Calculations on Gd$_2$CuO$_4$ (I4/mmm) with GGA-PBEsol (remark: other calculations of this phase find no net moment) yield a total magnetic moment of 13.98 μB per formula unit.
With r²SCAN, we obtain for La$_3$Ir (Pnma) a magnetic moment of 0.6 μB per formula unit.
With r²SCAN, we obtain for ScAl$_{31}$N$_{32}$ (P$\bar{4}$3m) a magnetic moment of 0.00 μB/formula unit.
With r2SCAN+U+rVV10, we obtain for Mn2V3O8 (C2/m) a magnetic moment of 0.00 μB/formula unit.
With GGA-PBE, we obtain for Na$_2$ZnI$_4$ (P2$_1$) a magnetic moment of 0.00 μB per formula unit.
With r²SCAN, we obtain for Na$_2$NbF$_6$ (P4$_2$/mnm) a M$_{tot}$ per f.u. of 1.00 Bohr magnetons.
Calculations on δ-Ni$_3$Sb with GGA-PBEsol yield a magnetic moment of 0.00 μB/formula unit.
Calculations on Hf$_5$TaGe$_4$ (P4/m) with r²SCAN yield a total spin moment of 0.00 μB/formula unit.
Calculations on 3R-MoTe$_2$ (R3m) with r2SCAN+D4 yield a net magnetisation of 0.00 μB per formula unit.
With r²SCAN, we obtain for La3Sb5O12 (I-43m) a net moment per formula unit of 0.00 μB.
With r²SCAN, we obtain for beta-TaON (P2$_1$/c) a net magnetic moment of 0.00 μB/formula unit.
Calculations on AuCu3-type PuAl$_3$ with SCAN+rVV10 (remark: not the ground state) yield a net moment per formula unit of 5.57 μB.